monoclinic Zn2AgCa2 (space group C2/c) | DFT (r2SCAN) | main component Vzz of the EFG tensor at Ca: 1.12 ×10²¹ V/m² | η of the EFG at Ca: 0.31 | abs(CQ) for Ca: 1.10 MHz | highest Ca NQR frequency: 0.234 MHz | main component Vzz of the EFG tensor at Ag: -2.76 ×10²¹ V/m² | η of the EFG at Ag: 0.72
tetragonal BiPdSr (space group I41md) | r2SCAN+rVV10 | main component Vzz of the EFG tensor at Sr: -1.26 ×10²¹ V/m² | η of the EFG at Sr: 0.31 | abs(CQ) for Sr: 9.31 MHz | highest Sr NQR frequency: 1.54 MHz | main component Vzz of the EFG tensor at Pd: 8.36 ×10²¹ V/m² | η of the EFG at Pd: 0.04
tetragonal PdCoCaSi2 (space group I-4m2) | DFT (r2SCAN) | main component Vzz of the EFG tensor at Si: 1.57 ×10²¹ V/m² | η of the EFG at Si: 0.35
Sn3(AsO4)F3 (space group R3) | DFT (r2SCAN) | main component Vzz of the EFG tensor at F: 11.0 ×10²¹ V/m² | η of the EFG at F: 0.19
monoclinic In3MgCa6 (space group P21/m) | DFT (r2SCAN) | main component Vzz of the EFG tensor at Mg: 0.98 ×10²¹ V/m² | η of the EFG at Mg: 0.13 | abs(CQ) for Mg: 4.73 MHz | highest Mg NQR frequency: 1.41 MHz
La2PdPt4Zn3 (space group P-4m2) | DFT (r2SCAN) | main component Vzz of the EFG tensor at La: 2.78 ×10²¹ V/m² | η of the EFG at La: 0.27 | abs(CQ) for La: 13.9 MHz | highest La NQR frequency: 2.95 MHz | η of the EFG at Pd: 0.00
monoclinic Nb2Ta2Ti3 (space group C2/m) | DFT (r2SCAN) | main component Vzz of the EFG tensor at Ta: 5.47 ×10²¹ V/m² | η of the EFG at Ta: 0.27 | abs(CQ) for Ta: 419 MHz | highest Ta NQR frequency: 89.1 MHz | main component Vzz of the EFG tensor at Nb: 3.12 ×10²¹ V/m² | η of the EFG at Nb: 0.50
monoclinic CrInTe3 (space group P21/m) | r2SCAN+rVV10 | main component Vzz of the EFG tensor at In: 17.7 ×10²¹ V/m² | η of the EFG at In: 0.30 | abs(CQ) for In: 331 MHz | highest In NQR frequency: 54.8 MHz | main component Vzz of the EFG tensor at Cr: 0.48 ×10²¹ V/m² | η of the EFG at Cr: 0.14
orthorhombic MnCuKSe2S (space group Cmcm) | DFT (r2SCAN) | main component Vzz of the EFG tensor at K: 1.71 ×10²¹ V/m² | η of the EFG at K: 0.39 | abs(CQ) for K: 2.49 MHz | highest K NQR frequency: 1.28 MHz | main component Vzz of the EFG tensor at Cu: 0.75 ×10²¹ V/m² | η of the EFG at Cu: 0.50
MoCrGa (space group I4mm) | DFT (r2SCAN) | main component Vzz of the EFG tensor at Mo: -1.13 ×10²¹ V/m² | η of the EFG at Mo: 0.00 | abs(CQ) for Mo: 0.603 MHz | highest Mo NQR frequency: 0.181 MHz | main component Vzz of the EFG tensor at Cr: -1.80 ×10²¹ V/m² | η of the EFG at Cr: 0.00
orthorhombic BiSn2 (space group Fmmm) | r2SCAN+rVV10 | main component Vzz of the EFG tensor at Bi: -14.7 ×10²¹ V/m² | η of the EFG at Bi: 0.48 | abs(CQ) for Bi: 150 MHz | highest Bi NQR frequency: 24.4 MHz
tetragonal SnGa6Zn2 (space group P4/mmm) | DFT (r2SCAN) | main component Vzz of the EFG tensor at Zn: -3.04 ×10²¹ V/m² | η of the EFG at Zn: 0.00 | abs(CQ) for Zn: 8.96 MHz | highest Zn NQR frequency: 2.69 MHz | main component Vzz of the EFG tensor at Sn: 5.57 ×10²¹ V/m² | η of the EFG at Sn: 0.00
monoclinic Sc2BiNa3Te6 (space group C2/m) | r2SCAN+rVV10 | main component Vzz of the EFG tensor at Bi: -7.58 ×10²¹ V/m² | η of the EFG at Bi: 0.00 | abs(CQ) for Bi: 77.4 MHz | highest Bi NQR frequency: 12.9 MHz | main component Vzz of the EFG tensor at Sc: -0.105 ×10²¹ V/m² | η of the EFG at Sc: 0.07
trigonal TaKTeO6 (space group P-31c) | DFT (r2SCAN) | main component Vzz of the EFG tensor at K: -1.27 ×10²¹ V/m² | η of the EFG at K: 0.00 | abs(CQ) for K: 1.85 MHz | highest K NQR frequency: 0.927 MHz | main component Vzz of the EFG tensor at Ta: 13.3 ×10²¹ V/m² | η of the EFG at Ta: 0.00
rhombohedral IrFe3Zr2 (space group R-3m) | DFT (r2SCAN) | main component Vzz of the EFG tensor at Zr: 0.39 ×10²¹ V/m² | η of the EFG at Zr: 0.00 | abs(CQ) for Zr: 1.66 MHz | highest Zr NQR frequency: 0.499 MHz | main component Vzz of the EFG tensor at Fe: -4.06 ×10²¹ V/m² | η of the EFG at Fe: 0.34
LaPt2AuSi (space group P4/nmm) | DFT (r2SCAN) | main component Vzz of the EFG tensor at La: 3.02 ×10²¹ V/m² | η of the EFG at La: 0.00 | abs(CQ) for La: 15.0 MHz | highest La NQR frequency: 3.22 MHz | main component Vzz of the EFG tensor at Si: -1.60 ×10²¹ V/m² | η of the EFG at Si: 0.00
rhombohedral Zn15Pd2Mg2 (space group R-3m) | DFT (r2SCAN) | main component Vzz of the EFG tensor at Mg: -0.47 ×10²¹ V/m² | η of the EFG at Mg: 0.00 | abs(CQ) for Mg: 2.24 MHz | highest Mg NQR frequency: 0.672 MHz | main component Vzz of the EFG tensor at Pd: 0.57 ×10²¹ V/m² | η of the EFG at Pd: 0.00
tetragonal Pt2SbS4 (space group I41/a) | DFT (r2SCAN) | main component Vzz of the EFG tensor at Sb: 13.0 ×10²¹ V/m² | η of the EFG at Sb: 0.00 | abs(CQ) for Sb: 171 MHz | highest Sb NQR frequency: 51.3 MHz | main component Vzz of the EFG tensor at S: -3.14 ×10²¹ V/m² | η of the EFG at S: 0.95
KYCuS3 (space group P21/m) | r2SCAN+rVV10 | main component Vzz of the EFG tensor at K: -1.01 ×10²¹ V/m² | η of the EFG at K: 0.50 | abs(CQ) for K: 1.47 MHz | highest K NQR frequency: 0.766 MHz | main component Vzz of the EFG tensor at Y: 3.97 ×10²¹ V/m² | η of the EFG at Y: 0.25
rhombohedral Co3FeSb12 (space group R-3) | DFT (r2SCAN) | main component Vzz of the EFG tensor at Fe: 6.59 ×10²¹ V/m² | η of the EFG at Fe: 0.00 | main component Vzz of the EFG tensor at Co: -1.46 ×10²¹ V/m² | η of the EFG at Co: 0.42 | abs(CQ) for Co: 14.8 MHz | highest Co NQR frequency: 3.12 MHz
Y3AsO7 (space group Cmcm) | DFT (r2SCAN) | main component Vzz of the EFG tensor at As: 10.6 ×10²¹ V/m² | η of the EFG at As: 0.09 | abs(CQ) for As: 79.7 MHz | highest As NQR frequency: 39.9 MHz
hexagonal AlGaTh (space group P-6m2) | DFT (r2SCAN) | main component Vzz of the EFG tensor at Th: 6.14 ×10²¹ V/m² | η of the EFG at Th: 0.00 | abs(CQ) for Th: 462 MHz | highest Th NQR frequency: 139 MHz | main component Vzz of the EFG tensor at Ga: -0.51 ×10²¹ V/m² | η of the EFG at Ga: 0.00
orthorhombic CdCs2Cl3F (space group Immm) | r2SCAN+rVV10 | main component Vzz of the EFG tensor at F: 9.83 ×10²¹ V/m² | η of the EFG at F: 0.07
rhombohedral Hg3AgSbO6 (space group R-3c) | DFT (r2SCAN) | main component Vzz of the EFG tensor at Ag: -7.51 ×10²¹ V/m² | η of the EFG at Ag: 0.00 | main component Vzz of the EFG tensor at Sb: -0.161 ×10²¹ V/m² | η of the EFG at Sb: 0.00 | abs(CQ) for Sb: 2.11 MHz | highest Sb NQR frequency: 0.633 MHz